{"compound": "Li2Mo2NpO10", "space_group": "P-1, no. 2", "method": "r2SCAN+U", "magnetisation μ0M [T]": 0.052}
{"compound": "Zr2Ir", "space_group": "Pnma", "method": "DFT (r2SCAN)", "n(Zr 4d) per atom summed over filled states": 3.0, "mean energy of the filled zirconium 4d states measured from the Fermi level [eV]": -2.32, "n(Ir 5d) per atom summed over filled states": 7.9, "mean energy of the filled iridium 5d states measured from the Fermi level [eV]": -3.35}
{"compound": "Al3Ru4W", "space_group": "I4/mmm, no. 139", "method": "DFT (PBEsol)", "single-crystal elastic constant C33 [GPa]": 424.8, "single-crystal elastic constant C44 [GPa]": 124.4, "Voigt-Reuss-Hill Poisson ratio ν_VRH": 0.279, "polycrystalline longitudinal elastic wave velocity vl [km s⁻¹]": 6.444, "vt (polycrystal) [km s⁻¹]": 3.570, "θD from elastic constants [K]": 496.7}
{"compound": "CrFeSi2Y", "space_group": "I-4m2, no. 119", "method": "DFT (r2SCAN)", "shear modulus μ [GPa]": 83.0, "Young's modulus [GPa]": 205, "Poisson's ratio (μ)": 0.24, "mass density [g/cm3]": 5.30, "bulk modulus B [GPa]": 130, "elastic anisotropy (universal index)": 0.51}
{"compound": "Ac3Al2O9Ti", "space_group": "C2/m, no. 12", "method": "r2SCAN+U shifted to the HSE06 gap", "principal refractive index at 589 nm (axis nearly normal to the ab plane)": 2.09, "refractive index for 589 nm light polarised at an angle of 6° to the a-axis": 2.09, "RI at 589 nm (along b)": 2.10}
{"compound": "In7Np", "space_group": "Fm-3m, no. 225", "method": "DFT (r2SCAN)", "DOS(EF) [per eV per atom]": 0.53}
{"compound": "Ba2H3I", "space_group": "P-3m1", "method": "DFT (r2SCAN)", "ΔHf [eV atom⁻¹]": -1.06}
{"compound": "BaC2O6Zn", "space_group": "R-3, no. 148", "method": "DFT (r2SCAN)", "bulk modulus B [GPa]": 81}
{"compound": "CaLa4MgZn6", "space_group": "I4/mmm, no. 139", "method": "vdW-DF3-opt2", "average DOS within approximately ±0.4 eV of the Fermi level [states/eV per atom]": 0.818}
{"compound": "Cu6AuSi", "space_group": "P-6m2", "method": "DFT (r2SCAN)", "interband part of Im ε(ω) at a photon energy of 0.5 eV": 100, "interband part of Im ε(ω) at a photon energy of 0.75 eV": 75, "interband part of Im ε(ω) at a photon energy of 1 eV": 54, "interband part of Im ε(ω) at a photon energy of 1.25 eV": 46, "interband part of Im ε(ω) at a photon energy of 1.5 eV": 27, "interband part of Im ε(ω) at a photon energy of 2 eV": 13}
{"compound": "K2Nb2O7Ra", "space_group": "I4/mmm, no. 139", "method": "hybrid DFT (HSE06)", "calculated energy gap [eV]": 2.69}
{"compound": "ordered BeGeAs0.5P1.5", "space_group": "C2, no. 5", "system": "oxygen dopant on a phosphorus site (O_P), 2b position, fractional coordinates 0, 0.78, 0.5", "method": "r2SCAN with HSE06 band edges", "ZPL for capture of a valence-band hole (initial charge state -1) [eV]": 0.87, "E_rel (h⁺ capture at q = -1) [eV]": 0.29, "⟨ħω⟩ (h⁺ capture, initial q = -1) [meV]": 33, "ΔEb (classical, nonradiative hole capture, q = -1) [eV]": 0.28, "free-to-bound emission peak (radiative hole capture, initial q = -1) [eV]": 0.58, "spectral width of the emission at T = 300 K (h⁺ capture, initial q = -1) [eV]": 0.31}
{"compound": "(C8H6O4)(C4H4N2)", "space_group": "P-1, no. 2", "method": "r2SCAN+rVV10 shifted to the HSE06 gap", "refractive index for 589 nm light polarised at an angle of 27° to the a-axis": 1.52, "RI (λ = 589 nm, close to the ac-plane normal)": 1.96, "RI at 589 nm (28° from the c axis)": 2.03}
{"compound": "Bi2ZnTiO6", "space_group": "Cm", "method": "r2SCAN+rVV10", "stiffness matrix element C11 [GPa]": 211, "stiffness matrix element C12 [GPa]": 44.9, "stiffness matrix element C13 [GPa]": 57.4, "stiffness matrix element C22 [GPa]": 223, "stiffness matrix element C23 [GPa]": 57.6, "stiffness matrix element C33 [GPa]": 74.7}
{"compound": "ScAlPo3", "space_group": "Ama2", "method": "r2SCAN+rVV10", "mean atoms-in-molecules (AIM) basin volume for Sc [Å³]": 12.6, "mean atoms-in-molecules (AIM) basin volume for Al [Å³]": 11.0, "mean atoms-in-molecules (AIM) basin volume for Po [Å³]": 50.2}
{"compound": "SiO2", "space_group": "P6322", "system": "(10-10) surface, ending in half a plane of O over Si2O, from the bulk band edges", "method": "hybrid DFT (HSE06)", "surface ionization energy [eV]": 9.39, "experiment": "SiO2 (amorphous): surface ionisation energy = 9.4 eV"}